Simulation summary

[r2SCAN+rVV10] ScAlSiO5 (space group P21/c): unit cell volume (32 atoms) = 358.7 Å³, volume per atom = 11.21 Å³
[r2SCAN+rVV10] NaBa3SnSb (space group Pmn21): cell volume = 474.7 Å³, number of atoms in the cell = 12, volume per atom = 39.56 Å³
[PET-OMAD-S (machine-learned potential)] Ir3Pd (space group Pm-3m): volume of the conventional unit cell = 56.48 Å³, number of formula units Z = 1
[PET-OMat-S (machine-learned potential)] Sr2BiTaO6 (space group P4/mmm): unit cell volume = 156.8 Å³, number of formula units Z = 1
[GGA-PBEsol] LiYTe2 (space group P3m1): cell volume V (Z = 1) = 121.0 Å³
[r2SCAN+rVV10] SrGa3Te4 (space group R-3m): unit cell volume (hexagonal axes, Z = 6) = 1600 Å³
[HSE06 hybrid DFT] Li3MnO4 (space group Pmn21): cell volume V (16 atoms) = 165.8 Å³
[r2SCAN+rVV10] ZnB2O4 (space group Pc): conventional cell volume (14 atoms) = 116.3 Å³
[SevenNet-l3i5 (machine-learned potential)] Ca2Au6Sb (space group P-3m1): conventional cell volume (9 atoms) = 203.2 Å³
[SevenNet-0 (machine-learned potential)] ZnCd3S4 (space group Pm-3m): unit-cell volume = 159.5 Å³, number of formula units Z = 1
[GGA-PBEsol] YAuZn4 (space group F-43m): cell volume = 398.1 Å³, number of formula units Z = 4
[r2SCAN meta-GGA] TiPtSi (space group P63mc): unit cell volume (Z = 2) = 92.26 Å³, volume per atom = 15.38 Å³
[DFT-LDA] Sc2HfZrCo4In2 (space group Amm2): unit cell volume (20 atoms) = 314.5 Å³
[r2SCAN meta-GGA] α-Zn2V2O7 (space group C2/c): cell volume V (Z = 4) = 579.5 Å³
[GGA-PBEsol] ZrPt3Si2 (space group P6/mmm): volume of the conventional unit cell = 95.70 Å³, number of atoms in the cell = 6
[AM05] NbAuMg (space group P63/mmc): volume of the conventional unit cell (6 atoms) = 103.4 Å³, volume per atom = 17.23 Å³
[PBE0] PbF2 (space group Fm-3m): cell volume V = 210.6 Å³, number of atoms in the cell = 12
[GGA-PBEsol] Sr2MnCoO6 (space group P4/mmm): unit cell volume (10 atoms) = 108.1 Å³
[GGA-PBEsol] alpha-Ge: cell volume V = 183.2 Å³, number of atoms in the cell = 8, volume per atom = 22.90 Å³
[EAM (force field)] PdAu3 (space group Pmm2): volume of the conventional unit cell = 65.81 Å³, number of atoms in the cell = 4, volume per atom = 16.45 Å³
[HSE03+SOC] SrCaZr2O6 (space group Imm2): unit cell volume = 268.7 Å³, number of formula units Z = 2
[GGA-PBEsol] La2AuSi2 (space group C2/m): unit cell volume (Z = 4) = 465.3 Å³
[r2SCAN meta-GGA] Sc3RhPd2Ga3 (space group P-62m): unit cell volume (9 atoms) = 152.6 Å³
[r2SCAN+SOC] Ti4MgC2P (space group P-6m2): volume of the unit cell (8 atoms) = 112.9 Å³